Computed values

r²SCAN predicts that BaRh2B2 (No. 70) has a cell volume V of 640.0 Å³ and a number of formula units Z of 8.
SevenNet-l3i5 (machine-learned potential) gives Sc8Al3InSe4 (No. 166) a conventional cell volume (hexagonal axes) of 1037 Å³, a number of formula units Z of 3 and a volume per atom of 21.61 Å³.
r2SCANh gives Ac2ZnTiO6 (Fm-3m) a unit cell volume of 505.2 Å³, a number of atoms in the cell of 40 and a volume per atom of 12.63 Å³.
r²SCAN gives Tl2HgF6 (No. 166) a conventional cell volume (hexagonal axes, 54 atoms) of 1048 Å³.
HSE06 gives CeIrGa3 (No. 107) a unit cell volume of 188.6 Å³ and a number of formula units Z of 2.
PBEsol predicts that Cd3Hg5Be2S2Te8 (No. 6) has a volume of the unit cell of 598.1 Å³, a number of formula units Z of 1 and a volume per atom of 29.91 Å³.
r²SCAN gives SrScAg2 (P4/mmm) a unit cell volume of 96.76 Å³, a number of atoms in the cell of 4 and a volume per atom of 24.19 Å³.
PBE+D3(BJ) gives 3R-TaS2 a cell volume V (hexagonal axes, Z = 3) of 168.5 Å³.
r²SCAN gives Hf2Ta2Cu2Ge2Si4SeS (No. 99) a volume of the conventional unit cell of 220.8 Å³, a number of formula units Z of 1 and a volume per atom of 15.77 Å³.
r2SCAN+rVV10 predicts that Sc5SbS5Cl8 (No. 6) has a volume of the unit cell of 527.6 Å³ and a number of atoms in the cell of 19.
LDA predicts that Fe2PtNi (No. 47) has a cell volume of 47.20 Å³, a number of formula units Z of 1 and a volume per atom of 11.80 Å³.
rVV10 predicts that NiO2 (No. 136) has a unit cell volume of 55.33 Å³ and a number of atoms in the cell of 6.
PBE predicts that α-RbAlF4 (No. 127) has a unit cell volume (12 atoms) of 175.1 Å³ and a volume per atom of 14.59 Å³.
GAM predicts that AgBSe2 (No. 12) has a volume of the conventional unit cell of 367.7 Å³ and a number of formula units Z of 4.
r2SCAN+rVV10 gives Cs9In5As8 (No. 68) a unit cell volume (Z = 4) of 3214 Å³ and a volume per atom of 36.52 Å³.
rigid-ion Morse (force field) gives MgZn3O4 (No. 121) a cell volume of 188.3 Å³, a number of formula units Z of 2 and a volume per atom of 11.77 Å³.
PET-OMAD-S (machine-learned potential) gives NaTlAu2I4 (No. 23) (remark: doubtful: it relaxed to a cell whose proportions differ from the given one's by over 8%) a unit cell volume (Z = 2) of 563.8 Å³ and a volume per atom of 35.24 Å³.
r²SCAN predicts that ScPd5Si (No. 123) has a volume of the conventional unit cell of 108.2 Å³ and a number of atoms in the cell of 7.
HSE06 gives CdBe3Se4 (No. 121) a unit cell volume of 313.4 Å³ and a number of atoms in the cell of 16.
r2SCAN+rVV10 predicts that RuIrTaSe6 (No. 62) has a unit cell volume (Z = 4) of 773.3 Å³.
r²SCAN gives Ag3In(PO4)2 (C2/m) a conventional cell volume (Z = 2) of 353.6 Å³ and a volume per atom of 12.63 Å³.
r²SCAN gives Ni4BeH3 (No. 107) a conventional cell volume of 110.2 Å³, a number of atoms in the cell of 16 and a volume per atom of 6.890 Å³.
MEAM (force field) gives TiPd2 (I4/mmm) a volume of the conventional unit cell of 90.67 Å³ and a number of atoms in the cell of 6.
r²SCAN gives MnBe (No. 221) a unit cell volume (2 atoms) of 20.26 Å³.